Simulation summary

- NaGaSSe (space group #24): HSE06 formation energy -1.0 eV per atom
- Rb2Sn2O3 (space group #166): HSE06 calculated least direct gap 1.74 eV
- Ba8Sb4H2O (space group #139): r2SCAN and r2SCAN+rVV10 (remark: has imaginary modes) electronic permittivity 8.05, refractive index 2.84, birefringence 0.081, reflectance below the gap 0.229, electronic polarisability 84.9 Å³ per formula unit, highest polar longitudinal frequency 896 cm-1
- LaYIn3 (space group Cmcm): r2SCAN mean Bader charge (La) 1.27 e, mean Bader charge (Y) 1.43 e, mean Bader charge (In) -0.90 e